Simulation summary

compound  symmetry  case  method  remark  result
orthorhombic O<sub>2</sub>Ta<sub>3</sub>  Aem2  -  r2SCAN+rVV10  only rough, in a semimetal  ratio of the two largest principal plasma energies (smaller/larger) 0.86
monoclinic Ca<sub>2</sub>Rh<sub>2</sub>Sn<sub>3</sub>  C2/m  -  r2SCAN meta-GGA  -  E<sub>f</sub> -0.68 eV per atom
monoclinic Cr<sub>2</sub>Na<sub>3</sub>P<sub>3</sub>S<sub>12</sub>  P2<sub>1</sub>/c  -  r2SCAN meta-GGA  -  n-type DOS effective mass 7.3 m₀; effective density of states at the conduction band edge at room temperature 4.9e+20 per cm³; energy distance to the next-lowest conduction band with the same spin orientation 0.00 eV; valence-band hole effective mass 23 m₀; m<sub>dh</sub>* 9.3 m₀; VB effective density of states at room temperature 7.1e+20 per cm³
Zn3Be2Te5  C2  (221) surface  r2SCAN meta-GGA  -  E<sub>surf</sub> 0.36 J/m²
triclinic C<sub>30</sub>H<sub>30</sub>N<sub>4</sub>O<sub>8</sub>  P-1  -  r2SCAN+SOC  -  r2SCAN gap with SOC 1.71 eV
tetragonal AuCuGa<sub>2</sub>La  I-4m2  -  PBEsol+D3(BJ)  -  volume 18.5 Å^3/atom
Sc4CoPt2  R-3m  -  r2SCAN meta-GGA  -  shear modulus 48.4 GPa; Young's modulus 127 GPa; Poisson's coefficient ν 0.31; density ρ 7.87 g/cm³; bulk modulus of elasticity 111 GPa; elastic anisotropy index Aᵁ 0.40
Na2MgGeBr6  R3  -  r2SCAN+rVV10  -  volume 27.6 Å^3/atom
orthorhombic Au<sub>6</sub>Cu<sub>5</sub>Ti  Immm  -  r2SCAN meta-GGA  -  unscreened Drude plasma frequency ħω_p 4.28 eV; lowest bare plasma energy over all polarisations 2.92 eV; quasi-static Q<sub>LSPR</sub> (−ε<sub>1</sub>/ε<sub>2</sub>) at 633 nm 0.50; solar absorptivity of the opaque material 31 %; light transmittance τ<sub>v</sub> of a 10 nm layer 17 %; spectral width of the indefinite-permittivity range 0.00 eV
CuTi2S4  R-3m  (01-12) surface, ending in S over S and Cu  r2SCAN meta-GGA  -  E<sub>surf</sub> 0.52 J/m²
monoclinic MnRh<sub>2</sub>Se<sub>2</sub>Te<sub>2</sub>  C2/m  -  r2SCAN meta-GGA  without LO-TO splitting  ω<sub>max</sub>(Γ) 205 1/cm
MgO  -  complex formed by a N atom occupying an O lattice site and a Mg monovacancy  PBE0  N_O–v_Mg(+3) can rearrange into a lower defect; N_O–v_Mg can rearrange into a lower defect  pair binding energy for (N<sub>O</sub>–V<sub>Mg</sub>)<sup>3+</sup> from N<sub>O</sub><sup>3+</sup> + V<sub>Mg</sub><sup>0</sup> (isolated defects minus complex) 5.15 eV
orthorhombic Co<sub>2</sub>RbSe<sub>3</sub>  Cmcm  absolute temperature 300 K  r2SCAN meta-GGA  -  median mean free path of heat carriers 2.7 nm; median v<sub>g</sub> (heat carriers) 1.2 km s⁻¹; median τ of heat-carrying phonons 2.2 ps
monoclinic Br<sub>2</sub>F<sub>10</sub>Ge  P2<sub>1</sub>/c  p-type transport  HSE06+SOC  The holes are so heavy that they may hop rather than move in bands, which the calculation assumes  300 K Seebeck coefficient when doped to 1e+18 carriers per cubic centimeter 774 uV/K; 300 K Seebeck coefficient when doped to 1e+19 carriers per cubic centimeter 576 uV/K; 300 K Seebeck coefficient when doped to 1e+20 carriers per cubic centimeter 378 uV/K; 300 K Seebeck coefficient when doped to 1e+21 carriers per cubic centimeter 186 uV/K
Hf3PtS8  P-3m1  -  rev-vdW-DF2  -  volume 21.1 Å^3/atom
orthorhombic Bi<sub>3</sub>C<sub>2</sub>Sc<sub>7</sub>  Cmmm  -  r2SCAN meta-GGA  -  volume 20.3 Å^3/atom